First-principles data

When tetragonal WNi2Al3 [P4/mmm, No. 123] is calculated with DFT (r2SCAN), the formation energy is -0.43 eV/atom.
We ran r2SCAN+rVV10 on monoclinic Na2BaNpCl8 [P2/m, No. 10] and found that its formation energy is -2.32 eV/atom.
When monoclinic AlTa2W5 [Pm, No. 6] is calculated with AM05 (remark: doubtful: it includes the strain energy of another functional's geometry), the formation energy is 0.00 eV/atom.
We ran DFT (PBEsol) on tetragonal BaPtIrSi2 [I-4m2, No. 119] and found that its formation energy is -0.80 eV/atom.